According to r2SCAN meta-GGA, K3B6O10Cl (R3m, rhombohedral) has an upper-bound estimate of the polarization reversal barrier E_b of 483 meV/atom, an upper limit on the intrinsic ferroelectric switching field E_sw of 738 MV/cm and an energy of the nonpolar reference structure relative to the polar phase of 483 meV/atom. At the r2SCAN meta-GGA level, SiPN3 (Cc) shows an upper-bound estimate of the polarization reversal barrier E_b of 411 meV/atom, an upper limit on the intrinsic ferroelectric switching field E_sw of 102 MV/cm and an energy of the nonpolar reference structure relative to the polar phase of 411 meV/atom.